Computed values

## BaSr2Si3O9 (space group P-1), at 300 K
r2SCAN results
a-axis phonon thermal conductivity κph: 1.4 W m⁻¹ K⁻¹
lattice thermal conductivity along the b axis: 1.4 W m⁻¹ K⁻¹
phonon thermal conductivity parallel to c: 1.5 W m⁻¹ K⁻¹

## KCrSnS4 (space group Pm), at 300 K
r2SCAN results
a-axis phonon thermal conductivity κph: 4.0 W m⁻¹ K⁻¹
lattice thermal conductivity along the b axis: 5.2 W m⁻¹ K⁻¹
phonon thermal conductivity parallel to c: 1.2 W m⁻¹ K⁻¹

## La(H2PO2)3 (space group P-1, no. 2), 300 K
r2SCAN results
lattice thermal conductivity: 1.4 W m⁻¹ K⁻¹
isotopically pure lattice thermal conductivity: 1.4 W m⁻¹ K⁻¹
lattice thermal conductivity at a crystallite size of 100 nm: 1.2 W m⁻¹ K⁻¹
lattice contribution to the thermal diffusivity: 0.80 mm²/s
CV per unit volume: 1.77 MJ/(m³ K)

## SrEr2S4 (space group Pnma), at 300 K
r2SCAN results
a-axis phonon thermal conductivity κph: 1.6 W m⁻¹ K⁻¹
lattice thermal conductivity along the b axis: 4.1 W m⁻¹ K⁻¹
phonon thermal conductivity parallel to c: 2.2 W m⁻¹ K⁻¹

## Sr2Sn (space group Pnma, no. 62), 600 K
r2SCAN results
lattice thermal conductivity: 0.59 W m⁻¹ K⁻¹
isotopically pure lattice thermal conductivity: 0.59 W m⁻¹ K⁻¹
lattice thermal conductivity at a crystallite size of 100 nm: 0.53 W m⁻¹ K⁻¹
lattice contribution to the thermal diffusivity: 0.55 mm²/s
CV per unit volume: 1.08 MJ/(m³ K)
mode-heat-capacity-weighted average anharmonic linewidth as a percentage of frequency: 4.6

## Rb3Ta(O2)4 (space group I-42m, no. 121), 300 K
r2SCAN results
lattice thermal conductivity: 0.77 W m⁻¹ K⁻¹
isotopically pure lattice thermal conductivity: 0.77 W m⁻¹ K⁻¹
lattice thermal conductivity at a crystallite size of 100 nm: 0.71 W m⁻¹ K⁻¹
lattice contribution to the thermal diffusivity: 0.39 mm²/s
CV per unit volume: 1.98 MJ/(m³ K)

## CrAsSe3 (space group Pnma, no. 62), 600 K
r²SCAN+rVV10 results
lattice thermal conductivity: 1.5 W m⁻¹ K⁻¹
isotopically pure lattice thermal conductivity: 1.5 W m⁻¹ K⁻¹
lattice thermal conductivity at a crystallite size of 100 nm: 1.3 W m⁻¹ K⁻¹
lattice contribution to the thermal diffusivity: 0.85 mm²/s
CV per unit volume: 1.81 MJ/(m³ K)
mode-heat-capacity-weighted average anharmonic linewidth as a percentage of frequency: 2.9

## BiRuSe (space group P21/c, no. 14), 600 K
r2SCAN results
a-axis phonon thermal conductivity κph: 5.6 W m⁻¹ K⁻¹
lattice thermal conductivity along the b axis: 5.3 W m⁻¹ K⁻¹
phonon thermal conductivity parallel to c: 5.7 W m⁻¹ K⁻¹

## PtGeS3 (space group C2/m, no. 12), 600 K
r²SCAN+rVV10 results
lattice thermal conductivity: 8.6 W m⁻¹ K⁻¹
isotopically pure lattice thermal conductivity: 8.8 W m⁻¹ K⁻¹
lattice thermal conductivity at a crystallite size of 100 nm: 6.0 W m⁻¹ K⁻¹
lattice contribution to the thermal diffusivity: 4.7 mm²/s
CV per unit volume: 1.85 MJ/(m³ K)
mode-heat-capacity-weighted average anharmonic linewidth as a percentage of frequency: 1.5

## ZnPtTeO6 (space group P-31c, no. 163), 600 K
r2SCAN results
lattice thermal conductivity: 4.6 W m⁻¹ K⁻¹
isotopically pure lattice thermal conductivity: 4.7 W m⁻¹ K⁻¹
lattice thermal conductivity at a crystallite size of 100 nm: 3.6 W m⁻¹ K⁻¹
lattice contribution to the thermal diffusivity: 1.4 mm²/s
CV per unit volume: 3.35 MJ/(m³ K)
mode-heat-capacity-weighted average anharmonic linewidth as a percentage of frequency: 2.9

## SrP (space group P-62m), at 300 K
r²SCAN+rVV10 results
lattice thermal conductivity: 5.7 W m⁻¹ K⁻¹
isotopically pure lattice thermal conductivity: 5.7 W m⁻¹ K⁻¹
lattice thermal conductivity at a crystallite size of 100 nm: 3.5 W m⁻¹ K⁻¹
lattice contribution to the thermal diffusivity: 4.2 mm²/s
CV per unit volume: 1.37 MJ/(m³ K)
mode-heat-capacity-weighted average anharmonic linewidth as a percentage of frequency: 1.4

## rocksalt ZnO, 300 K
r2SCAN results
lattice thermal conductivity: 10 W m⁻¹ K⁻¹
isotopically pure lattice thermal conductivity: 10 W m⁻¹ K⁻¹
lattice thermal conductivity at a crystallite size of 100 nm: 6.3 W m⁻¹ K⁻¹
lattice contribution to the thermal diffusivity: 2.8 mm²/s
CV per unit volume: 3.65 MJ/(m³ K)
mode-heat-capacity-weighted average anharmonic linewidth as a percentage of frequency: 6.2
observed: ZnO (hexagonal, P63mc): thermal conductivity 54 W/(m K) (300 K, mean over crystal axes)

## Sr3P4 (space group Fdd2), at 600 K
r²SCAN+rVV10 results
lattice thermal conductivity: 1.4 W m⁻¹ K⁻¹
isotopically pure lattice thermal conductivity: 1.4 W m⁻¹ K⁻¹
lattice thermal conductivity at a crystallite size of 100 nm: 1.1 W m⁻¹ K⁻¹
lattice contribution to the thermal diffusivity: 0.88 mm²/s
CV per unit volume: 1.58 MJ/(m³ K)
mode-heat-capacity-weighted average anharmonic linewidth as a percentage of frequency: 5.3

## Ba2MgP2 (space group Cmc21, no. 36), 300 K
r²SCAN+rVV10 results
a-axis phonon thermal conductivity κph: 4.0 W m⁻¹ K⁻¹
lattice thermal conductivity along the b axis: 1.7 W m⁻¹ K⁻¹
phonon thermal conductivity parallel to c: 2.5 W m⁻¹ K⁻¹

## BaCaCdSb2 (space group Cmc21, no. 36), 300 K
r²SCAN+rVV10 results
a-axis phonon thermal conductivity κph: 2.2 W m⁻¹ K⁻¹
lattice thermal conductivity along the b axis: 1.5 W m⁻¹ K⁻¹
phonon thermal conductivity parallel to c: 1.3 W m⁻¹ K⁻¹

## Li8PbO6 (space group R-3, no. 148), 300 K
r2SCAN results
a-axis phonon thermal conductivity κph: 3.8 W m⁻¹ K⁻¹
lattice thermal conductivity along the b axis: 3.8 W m⁻¹ K⁻¹
phonon thermal conductivity parallel to c: 4.0 W m⁻¹ K⁻¹

## RbCr3S3 (space group P63/m, no. 176), 300 K
r2SCAN results
a-axis phonon thermal conductivity κph: 0.72 W m⁻¹ K⁻¹
lattice thermal conductivity along the b axis: 0.72 W m⁻¹ K⁻¹
phonon thermal conductivity parallel to c: 7.8 W m⁻¹ K⁻¹

## tetragonal Tm2Ge2O7, 600 K
r2SCAN results
a-axis phonon thermal conductivity κph: 2.3 W m⁻¹ K⁻¹
lattice thermal conductivity along the b axis: 2.3 W m⁻¹ K⁻¹
phonon thermal conductivity parallel to c: 2.8 W m⁻¹ K⁻¹

## Sc2SiS (space group R-3m), at 600 K
r2SCAN results
remark: metallic, and in good metals electrons carry most of the heat; the lattice part leaves out scattering by electrons, so may be too high
lattice thermal conductivity: 7.0 W m⁻¹ K⁻¹
isotopically pure lattice thermal conductivity: 7.1 W m⁻¹ K⁻¹
lattice thermal conductivity at a crystallite size of 100 nm: 6.1 W m⁻¹ K⁻¹
lattice contribution to the thermal diffusivity: 3.4 mm²/s
CV per unit volume: 2.10 MJ/(m³ K)
mode-heat-capacity-weighted average anharmonic linewidth as a percentage of frequency: 1.7

## w-BAs, 600 K
r2SCAN results
lattice thermal conductivity: 340 W m⁻¹ K⁻¹
isotopically pure lattice thermal conductivity: 350 W m⁻¹ K⁻¹
lattice thermal conductivity at a crystallite size of 100 nm: 83 W m⁻¹ K⁻¹
lattice contribution to the thermal diffusivity: 120 mm²/s
CV per unit volume: 2.71 MJ/(m³ K)
mode-heat-capacity-weighted average anharmonic linewidth as a percentage of frequency: 0.12

## CuFe2Rh3S8 (space group R3m, no. 160), 300 K
r2SCAN results
a-axis phonon thermal conductivity κph: 11 W m⁻¹ K⁻¹
lattice thermal conductivity along the b axis: 11 W m⁻¹ K⁻¹
phonon thermal conductivity parallel to c: 7.7 W m⁻¹ K⁻¹

## AlVMoO6 (space group P42nm, no. 102), 300 K
r²SCAN+U results
lattice thermal conductivity: 7.1 W m⁻¹ K⁻¹
isotopically pure lattice thermal conductivity: 7.2 W m⁻¹ K⁻¹
lattice thermal conductivity at a crystallite size of 100 nm: 5.0 W m⁻¹ K⁻¹
lattice contribution to the thermal diffusivity: 2.4 mm²/s
CV per unit volume: 2.99 MJ/(m³ K)
mode-heat-capacity-weighted average anharmonic linewidth as a percentage of frequency: 3.3

## La2O2Se (space group P63/mmc, no. 194), 300 K
r2SCAN results
lattice thermal conductivity: 8.8 W m⁻¹ K⁻¹
isotopically pure lattice thermal conductivity: 9.0 W m⁻¹ K⁻¹
lattice thermal conductivity at a crystallite size of 100 nm: 5.6 W m⁻¹ K⁻¹
lattice contribution to the thermal diffusivity: 5.0 mm²/s
CV per unit volume: 1.78 MJ/(m³ K)
mode-heat-capacity-weighted average anharmonic linewidth as a percentage of frequency: 1.7

## ZnGeAs2 (space group P-4m2, no. 115), 600 K
r2SCAN results
a-axis phonon thermal conductivity κph: 12 W m⁻¹ K⁻¹
lattice thermal conductivity along the b axis: 12 W m⁻¹ K⁻¹
phonon thermal conductivity parallel to c: 9.9 W m⁻¹ K⁻¹

## MgCdSi2As4 (space group I-4), at 600 K
r2SCAN results
a-axis phonon thermal conductivity κph: 4.7 W m⁻¹ K⁻¹
lattice thermal conductivity along the b axis: 4.7 W m⁻¹ K⁻¹
phonon thermal conductivity parallel to c: 4.3 W m⁻¹ K⁻¹

## SrMg2F6 (space group P-31m, no. 162), 600 K
r2SCAN results
a-axis phonon thermal conductivity κph: 3.1 W m⁻¹ K⁻¹
lattice thermal conductivity along the b axis: 3.1 W m⁻¹ K⁻¹
phonon thermal conductivity parallel to c: 2.1 W m⁻¹ K⁻¹

## CeOCl (space group P4/nmm, no. 129), 600 K
r²SCAN+U results
a-axis phonon thermal conductivity κph: 3.3 W m⁻¹ K⁻¹
lattice thermal conductivity along the b axis: 3.3 W m⁻¹ K⁻¹
phonon thermal conductivity parallel to c: 1.1 W m⁻¹ K⁻¹

## Al6Ge5 (space group R-3c), at 300 K
r2SCAN results
a-axis phonon thermal conductivity κph: 6.2 W m⁻¹ K⁻¹
lattice thermal conductivity along the b axis: 6.2 W m⁻¹ K⁻¹
phonon thermal conductivity parallel to c: 7.0 W m⁻¹ K⁻¹

## Pd2ZrO6 (space group P-31m, no. 162), 300 K
r2SCAN results
a-axis phonon thermal conductivity κph: 27 W m⁻¹ K⁻¹
lattice thermal conductivity along the b axis: 27 W m⁻¹ K⁻¹
phonon thermal conductivity parallel to c: 17 W m⁻¹ K⁻¹

## CaLa2S2F4 (space group I4/mmm, no. 139), 600 K
r2SCAN results
a-axis phonon thermal conductivity κph: 2.2 W m⁻¹ K⁻¹
lattice thermal conductivity along the b axis: 2.2 W m⁻¹ K⁻¹
phonon thermal conductivity parallel to c: 1.4 W m⁻¹ K⁻¹

## SrCaSi (space group Pnma, no. 62), 300 K
r2SCAN results
a-axis phonon thermal conductivity κph: 2.3 W m⁻¹ K⁻¹
lattice thermal conductivity along the b axis: 2.6 W m⁻¹ K⁻¹
phonon thermal conductivity parallel to c: 2.5 W m⁻¹ K⁻¹

## α-TeO2, 300 K
r2SCAN results
a-axis phonon thermal conductivity κph: 3.2 W m⁻¹ K⁻¹
lattice thermal conductivity along the b axis: 3.2 W m⁻¹ K⁻¹
phonon thermal conductivity parallel to c: 3.4 W m⁻¹ K⁻¹
observed: thermal conductivity 3 W/(m K) (paratellurite, in the basal plane), thermal conductivity 3 W/(m K) (paratellurite, single crystal)